Ti₃NiC in Cmcm by DFT (r2SCAN) -> electrons per atom (filled shells, Ti 3d) 2.8, band centre from the Fermi level (filled shells, Ti 3d) -1.87 eV, electrons per atom (filled shells, Ni 3d) 8.8, band centre from the Fermi level (filled shells, Ni 3d) -2.40 eV, electrons per atom (filled shells, C 2p) 3.4, band centre from the Fermi level (filled shells, C 2p) -3.29 eV
Ni₈Zn₃₆Ga₅ in P4̄3m by DFT (r2SCAN) -> electrons per atom (filled shells, Ni 3d) 9.1, band centre from the Fermi level (filled shells, Ni 3d) -2.27 eV, electrons per atom (filled shells, Zn 3d) 10, band centre from the Fermi level (filled shells, Zn 3d) -7.97 eV, electrons per atom (filled shells, Ga 4s) 1.4, band centre from the Fermi level (filled shells, Ga 4s) -7.24 eV
Zr10Ga3Bi3 in P-62m by DFT (r2SCAN) -> electrons per atom (filled shells, Zr 4d) 3.1, band centre from the Fermi level (filled shells, Zr 4d) -1.71 eV, electrons per atom (filled shells, Ga 4s) 1.2, band centre from the Fermi level (filled shells, Ga 4s) -6.50 eV, electrons per atom (filled shells, Ga 4p) 2.5, band centre from the Fermi level (filled shells, Ga 4p) -2.04 eV
CeUSbN₂ in I4mm by DFT (r2SCAN) -> electrons per atom (filled shells, Ce 5d) 1.8, band centre from the Fermi level (filled shells, Ce 5d) -3.51 eV, electrons per atom (filled shells, Ce 4f) 1.0, band centre from the Fermi level (filled shells, Ce 4f) -1.56 eV, electrons per atom (filled shells, U 6d) 2.0, band centre from the Fermi level (filled shells, U 6d) -3.88 eV
SrRu₄Bi₁₂ in Im3̄ by r2SCAN+rVV10 -> electrons per atom (filled shells, Ru 4d) 7.6, band centre from the Fermi level (filled shells, Ru 4d) -1.66 eV, electrons per atom (filled shells, Bi 6s) 1.8, band centre from the Fermi level (filled shells, Bi 6s) -10.63 eV, electrons per atom (filled shells, Bi 6p) 3.2, band centre from the Fermi level (filled shells, Bi 6p) -2.51 eV
Ca₃LaMn₂Ir₂O₁₂ in P1 by r2SCAN+U -> electrons per atom (filled shells, La 5d) 1.2, band centre from the Fermi level (filled shells, La 5d) -4.46 eV, electrons per atom (filled shells, La 4f) 0.2, band centre from the Fermi level (filled shells, La 4f) -3.26 eV, electrons per atom (filled shells, Mn 3d) 4.9, band centre from the Fermi level (filled shells, Mn 3d) -4.26 eV
La₂Ni₄Sn₃Sb in P4̄m2 by DFT (r2SCAN) -> electrons per atom (filled shells, Sb 5p) 3.4, band centre from the Fermi level (filled shells, Sb 5p) -3.90 eV
ScMgZrCu in P4mm by DFT (r2SCAN) -> electrons per atom (filled shells, Sc 3d) 1.9, band centre from the Fermi level (filled shells, Sc 3d) -1.22 eV, electrons per atom (filled shells, Zr 4d) 3.3, band centre from the Fermi level (filled shells, Zr 4d) -0.95 eV, electrons per atom (filled shells, Cu 3d) 9.8, band centre from the Fermi level (filled shells, Cu 3d) -3.10 eV
BaFe₂(PO₄)₂ in P1 by r2SCAN+U -> electrons per atom (filled shells, Ba 5p) 6.0, band centre from the valence band top (filled shells, Ba 5p) -11.79 eV, electrons per atom (filled shells, Fe 3d) 6.2, band centre from the valence band top (filled shells, Fe 3d) -3.44 eV, electrons per atom (filled shells, P 3p) 1.1, band centre from the valence band top (filled shells, P 3p) -6.57 eV
BaBPO5 in P3121 by DFT (r2SCAN) -> electrons per atom (filled shells, Ba 5p) 5.9, band centre from the valence band top (filled shells, Ba 5p) -10.22 eV, electrons per atom (filled shells, B 2p) 1.1, band centre from the valence band top (filled shells, B 2p) -6.36 eV, electrons per atom (filled shells, P 3p) 1.1, band centre from the valence band top (filled shells, P 3p) -5.28 eV
ZrSeS₂ in P2₁/m by r2SCAN+rVV10 -> electrons per atom (filled shells, Zr 4d) 2.8, electrons per atom (filled shells, Se 4p) 4.6, band centre from the valence band top (filled shells, Se 4p) -2.60 eV, electrons per atom (filled shells, S 3p) 4.3, band centre from the valence band top (filled shells, S 3p) -3.68 eV
La₂FeC₄ in Ibam by DFT (r2SCAN) -> electrons per atom (filled shells, C 2p) 3.1, band centre from the Fermi level (filled shells, C 2p) -4.50 eV
Ba3Al2Sn3 in Cmcm by DFT (r2SCAN) -> electrons per atom (filled shells, Sn 5p) 3.5, band centre from the Fermi level (filled shells, Sn 5p) -2.11 eV
Y₄ScIn in P2₁/m by DFT (r2SCAN) -> electrons per atom (filled shells, In 5p) 2.6, band centre from the Fermi level (filled shells, In 5p) -1.67 eV
Zr₄FeAl in P4/mcc by DFT (r2SCAN) -> electrons per atom (filled shells, Zr 4d) 3.1, band centre from the Fermi level (filled shells, Zr 4d) -1.34 eV, electrons per atom (filled shells, Fe 3d) 6.8, band centre from the Fermi level (filled shells, Fe 3d) -2.43 eV, electrons per atom (filled shells, Al 3p) 2.4, band centre from the Fermi level (filled shells, Al 3p) -2.09 eV
Ba₃Ga₄ in Immm by DFT (r2SCAN) -> electrons per atom (filled shells, Ba 5p) 6.0, band centre from the Fermi level (filled shells, Ba 5p) -13.95 eV, electrons per atom (filled shells, Ga 4s) 1.3, band centre from the Fermi level (filled shells, Ga 4s) -5.91 eV, electrons per atom (filled shells, Ga 4p) 2.7, band centre from the Fermi level (filled shells, Ga 4p) -1.70 eV
La2Cu7Al12 in P-3 by DFT (r2SCAN) -> electrons per atom (filled shells, La 5d) 2.4, band centre from the Fermi level (filled shells, La 5d) -2.51 eV, electrons per atom (filled shells, La 4f) 0.2, band centre from the Fermi level (filled shells, La 4f) -1.80 eV, electrons per atom (filled shells, Cu 3d) 9.7, band centre from the Fermi level (filled shells, Cu 3d) -3.96 eV
InSnF₆ in Fm3̄m by DFT (r2SCAN) -> electrons per atom (filled shells, In 5s) 0.6, band centre from the Fermi level (filled shells, In 5s) -6.90 eV, electrons per atom (filled shells, In 5p) 0.5, band centre from the Fermi level (filled shells, In 5p) -7.33 eV, electrons per atom (filled shells, Sn 5s) 1.0, band centre from the Fermi level (filled shells, Sn 5s) -6.21 eV
Mg2Ru5AlP2 in P4/mbm by DFT (r2SCAN) -> electrons per atom (filled shells, Ru 4d) 7.6, band centre from the Fermi level (filled shells, Ru 4d) -2.34 eV, electrons per atom (filled shells, Al 3p) 2.2, band centre from the Fermi level (filled shells, Al 3p) -3.17 eV, electrons per atom (filled shells, P 3p) 3.3, band centre from the Fermi level (filled shells, P 3p) -5.68 eV
Sr₅Pt₂Zn₅ in C2/m by DFT (r2SCAN) -> electrons per atom (filled shells, Pt 5d) 9.5, band centre from the Fermi level (filled shells, Pt 5d) -3.09 eV, electrons per atom (filled shells, Zn 3d) 10, band centre from the Fermi level (filled shells, Zn 3d) -7.39 eV
YGaSn₂ in P4/mmm by DFT (r2SCAN) -> electrons per atom (filled shells, Sn 5s) 1.4, band centre from the Fermi level (filled shells, Sn 5s) -7.23 eV, electrons per atom (filled shells, Sn 5p) 2.5, band centre from the Fermi level (filled shells, Sn 5p) -3.23 eV
NaFe₂(SO₃)₂(OH)·H₂O in P1̄ by r2SCAN+U+rVV10 -> electrons per atom (filled shells, O 2p) 4.9, band centre from the valence band top (filled shells, O 2p) -5.12 eV
AgS₂O₆F₂ in P2₁/c by DFT (r2SCAN) -> electrons per atom (filled shells, F 2p) 5.4, band centre from the valence band top (filled shells, F 2p) -5.40 eV
La₆AuSi₂ in Immm by DFT (r2SCAN) -> electrons per atom (filled shells, Si 3p) 2.8, band centre from the Fermi level (filled shells, Si 3p) -2.15 eV
AmClF in P4/nmm by DFT (r2SCAN) -> electrons per atom (filled shells, F 2p) 5.5, band centre from the valence band top (filled shells, F 2p) -7.46 eV
Y₂MgF₈ in C2/m by DFT (r2SCAN) -> electrons per atom (filled shells, Y 4d) 0.9, band centre from the valence band top (filled shells, Y 4d) -2.49 eV, electrons per atom (filled shells, F 2p) 5.6, band centre from the valence band top (filled shells, F 2p) -1.73 eV
BiSn₄Te₂Se in P2/m by r2SCAN+rVV10 -> electrons per atom (filled shells, Bi 6s) 1.7, band centre from the Fermi level (filled shells, Bi 6s) -10.86 eV, electrons per atom (filled shells, Bi 6p) 3.3, band centre from the Fermi level (filled shells, Bi 6p) -2.76 eV, electrons per atom (filled shells, Sn 5s) 1.8, band centre from the Fermi level (filled shells, Sn 5s) -6.39 eV
La₂Pd₂Al₃ in C2/m by DFT (r2SCAN) -> electrons per atom (filled shells, Al 3p) 2.1, band centre from the Fermi level (filled shells, Al 3p) -2.68 eV
YPt₃P in I4mm by DFT (r2SCAN) -> electrons per atom (filled shells, Y 4d) 2.0, band centre from the Fermi level (filled shells, Y 4d) -3.36 eV, electrons per atom (filled shells, Pt 5d) 8.9, band centre from the Fermi level (filled shells, Pt 5d) -4.04 eV, electrons per atom (filled shells, P 3p) 3.5, band centre from the Fermi level (filled shells, P 3p) -6.03 eV
ThCoSi₃ in I4mm by DFT (r2SCAN) -> electrons per atom (filled shells, Si 3p) 2.6, band centre from the Fermi level (filled shells, Si 3p) -4.08 eV
MnCu₅Zn₆ in Immm by DFT (r2SCAN) -> electrons per atom (filled shells, Mn 3d) 5.8, band centre from the Fermi level (filled shells, Mn 3d) -3.21 eV, electrons per atom (filled shells, Cu 3d) 9.8, band centre from the Fermi level (filled shells, Cu 3d) -3.45 eV, electrons per atom (filled shells, Zn 3d) 10, band centre from the Fermi level (filled shells, Zn 3d) -7.80 eV
AlCl₃·6H₂O in R3̄c by r2SCAN+rVV10 -> electrons per atom (filled shells, Al 3p) 0.7, band centre from the valence band top (filled shells, Al 3p) -5.71 eV, electrons per atom (filled shells, O 2p) 5.0, band centre from the valence band top (filled shells, O 2p) -4.88 eV, electrons per atom (filled shells, H 1s) 0.4, band centre from the valence band top (filled shells, H 1s) -7.28 eV